{"formula": "ZrReSe4", "sg": "P-1", "case": "neutral Re vacancy, 36-atom cell", "xc": "r²SCAN", "N(E) within ~0.4 eV of EF [states/eV per atom]": 0.426}
{"formula": "Lu2SiGeS2", "sg": "#115", "xc": "r²SCAN", "N(E) within ~0.4 eV of EF [states/eV per atom]": 0.248, "highest Γ-point phonon frequency of the simulation cell [cm⁻¹]": 326.0, "excess enthalpy over a mechanical mixture of P4/nmm LuGeS and P4/nmm LuSiS [meV atom⁻¹]": 4.173}
{"formula": "Nb4GaS8", "sg": "#216", "case": "under 2 GPa pressure", "xc": "WC", "N(E) within ~0.4 eV of EF [states/eV per atom]": 0.497}
{"formula": "Ag12Sn2BiAs", "sg": "#139", "xc": "r²SCAN", "N(E) within ~0.4 eV of EF [states/eV per atom]": 0.282}
{"formula": "Ir4SnPb3", "sg": "#44", "xc": "BEEF-vdW", "N(E) within ~0.4 eV of EF [states/eV per atom]": 0.590, "excess enthalpy over a mechanical mixture of P63/mmc IrSn and P63/mmc IrPb [meV atom⁻¹]": 2.321}
{"formula": "Ag8Ge", "sg": "#12", "xc": "vdW-DF3-opt1", "remark": "doubtful", "N(E) within ~0.4 eV of EF [states/eV per atom]": 0.263}
{"formula": "Zr2MoCu", "sg": "#225", "case": "point defect W_Mo, 1 of 8 replaced", "xc": "HSE", "N(E) within ~0.4 eV of EF [states/eV per atom]": 0.574}
{"formula": "Y2CoIn8", "sg": "#65", "xc": "mTASK", "N(E) within ~0.4 eV of EF [states/eV per atom]": 0.358}
{"formula": "Mg7Zn", "sg": "P-6m2", "case": "neutral Mg-on-Zn antisite, 48-atom cell", "xc": "HISS", "remark": "doubtful", "N(E) within ~0.4 eV of EF [states/eV per atom]": 0.272}
{"formula": "Cu4Ag2PdIn3Sn2", "sg": "#6", "case": "+3% strain along [001], no Poisson relaxation", "xc": "GGA-PBEsol", "N(E) within ~0.4 eV of EF [states/eV per atom]": 0.364, "tension-positive uniaxial stress [GPa]": 2.946}
{"formula": "SrIrIn2", "sg": "#63", "xc": "HSE", "N(E) within ~0.4 eV of EF [states/eV per atom]": 0.407}
{"formula": "Ca2Cu4ZnGe3", "sg": "P-4m2", "case": "neutral Zn-on-Ca antisite, 30-atom cell", "xc": "r²SCAN", "N(E) within ~0.4 eV of EF [states/eV per atom]": 0.361}
{"formula": "CoRu", "sg": "#164", "case": "lattice parameters set to CoFe values", "xc": "HSE", "N(E) within ~0.4 eV of EF [states/eV per atom]": 0.580, "spin polarisation near the Fermi level [%]": -1.48, "largest local magnetic moment (spin contribution) [Bohr magnetons]": 2.241}
{"formula": "Ti4AuGa3", "sg": "P4/mmm", "xc": "optB88-vdW", "N(E) within ~0.4 eV of EF [states/eV per atom]": 0.807}
{"formula": "Au3Cu2", "sg": "#12", "xc": "OFR2", "N(E) within ~0.4 eV of EF [states/eV per atom]": 0.288}
{"formula": "LaCuSi", "sg": "#194", "xc": "GGA-PBEsol", "N(E) within ~0.4 eV of EF [states/eV per atom]": 0.659, "G_VRH [GPa]": 45.04, "Young's modulus E in the Hill approximation [GPa]": 115.6, "elastic modulus C11 [GPa]": 163.1, "elastic modulus C12 [GPa]": 48.68, "elastic modulus C13 [GPa]": 70.43}
{"formula": "Nb3SnO6", "sg": "#182", "xc": "LDA", "N(E) within ~0.4 eV of EF [states/eV per atom]": 0.421}
{"formula": "ScCo3B2", "sg": "#191", "xc": "HSE", "remark": "doubtful: it relaxed to a cell whose proportions differ from the given one's by over 8%", "N(E) within ~0.4 eV of EF [states/eV per atom]": 0.244, "highest Γ-point phonon frequency of the simulation cell [cm⁻¹]": 783.3}
{"formula": "MoWBC2", "sg": "#44", "case": "SL with (m, n) = (3, 3)", "xc": "r²SCAN", "N(E) within ~0.4 eV of EF [states/eV per atom]": 0.427}
{"formula": "Ni17Si", "sg": "#187", "case": "long dopant–dopant distance", "xc": "r²SCAN", "N(E) within ~0.4 eV of EF [states/eV per atom]": 1.300, "spin polarisation near the Fermi level [%]": -71.56, "total spin magnetic moment of the cell [Bohr magnetons]": 20.15, "largest local magnetic moment (spin contribution) [Bohr magnetons]": 0.727}
{"formula": "Cu2CdGeTe2Se2", "sg": "Fmm2", "xc": "rev-vdW-DF2", "N(E) within ~0.4 eV of EF [states/eV per atom]": 0.217}
{"formula": "MgZr2Al", "sg": "I4/mmm", "xc": "GGA-PBEsol", "N(E) within ~0.4 eV of EF [states/eV per atom]": 0.852}
{"formula": "Zr3TiCo4Ge4", "sg": "#6", "xc": "r²SCAN", "N(E) within ~0.4 eV of EF [states/eV per atom]": 0.687, "excess enthalpy over a mechanical mixture of Pnma ZrCoGe and Pnma TiCoGe [meV atom⁻¹]": 9.705}
{"formula": "HfZrCS", "sg": "P63mc", "xc": "HSEsol", "N(E) within ~0.4 eV of EF [states/eV per atom]": 0.177}